Computed values

[DFT (r2SCAN)] Cu5GaP in P4/mmm: total spin moment per formula unit = 0.00 μB
[r2SCAN+rVV10] C₁₆H₂₀Fe₄MoN₄O₂₀ in I-42m, no. 121: total spin moment per formula unit = 0.00 μB
[DFT (r2SCAN)] BaSrF4 in Pmn21: total spin moment per formula unit = 0.00 μB
[DFT (r2SCAN)] AuNiO₆Y₂ in P2₁/c, no. 14 (remark: another spin order may be lower): total spin moment per formula unit = 1.0 μB
[DFT (r2SCAN)] Al₈CuNiTi₂ in P4/mmm, no. 123 (remark: another spin order may be lower): total spin moment per formula unit = 1.77 μB
[DFT (PBE)] FeH₂Zr in Cmmm, no. 65: total spin moment per formula unit = 0.42 μB
[DFT (r2SCAN)] AuP₃₁Si₈Sn₈Zn₁₆ in P1, no. 1: total spin moment per formula unit = 0.00 μB
[DFT (r2SCAN)] Fe3Co4Ga in Im-3m: total spin moment per formula unit = 14.89 μB
[DFT (r2SCAN)] BaMg₂P₂ in P-3m1, no. 164: total spin moment per formula unit = 0.00 μB
[DFT (r2SCAN)] Cr₄Mn₃ in I4/mmm, no. 139: total spin moment per formula unit = 0.00 μB
[r2SCAN+rVV10] AcIrSe₃ in Pnma, no. 62: total spin moment per formula unit = 0.00 μB
[r2SCAN+D4] BFO in Amm2, no. 38: total spin moment per formula unit = 0.00 μB
[DFT (r2SCAN)] Lu2RuO6 in P2/c: total spin moment per formula unit = 0.00 μB
[r2SCAN+rVV10] Cl₃OTa in Immm, no. 71: total spin moment per formula unit = 0.00 μB
[DFT (r2SCAN)] K6SbF12 in R-3: total spin moment per formula unit = 1.00 μB
[hybrid DFT (HSE06)] Ca2SiTeO7 in Imma: total spin moment per formula unit = 0.00 μB